Simulation summary

## cubic perovskite VPbO3
DFT-HSE06 results
unit-cell volume: 57.43 Å³
number of formula units Z: 1
volume per atom: 11.49 Å³

## Sn2NiP3 [Cm]
DFT-r2SCAN results
unit-cell volume (Z = 4): 521.5 Å³
volume per atom: 21.73 Å³